Calculated properties

compound	space group	method	VRH shear modulus G [GPa]	polycrystalline Young's modulus (Hill) [GPa]	c11 [GPa]	c12 [GPa]	c13 [GPa]
NaGaTe2	I4/mcm	DFT-r2SCAN	7.28	19.84	28.17	27.58	8.47